Calculated properties

monoclinic C13H20O7 (space group P21) by r²SCAN+rVV10 → electron density of states mass 9.1 m_e, effective density of conduction states at 300 K 6.9e+20 per cm³, distance to the next conduction band 0.00 eV, hole mass 33 m_e, hole density of states mass 15 m_e, effective density of valence states at 300 K 1.5e+21 per cm³
triclinic BaCo2SbF8 (space group P-1) by r²SCAN+U → quadrupole coupling size (Co) 45.0 MHz, highest NQR line (Co) 9.13 MHz, field gradient Vzz (Sb) -6.20 ×10²¹ V/m², field gradient's asymmetry (Sb) 0.42, quadrupole coupling size (Sb) 81.3 MHz, highest NQR line (Sb) 23.6 MHz